According to r2SCAN, ZrSe2 (P2_1/m, #11) (on the lattice of ZrS2) has a mean distance to the nearest neighbour of 2.609 Å and a mean distance from the Se site to its first shell of neighbours of 2.674 Å. According to r²SCAN with spin–orbit coupling, AgCu2Cl6 (P-1) has a spin magnetisation of 0.18 T.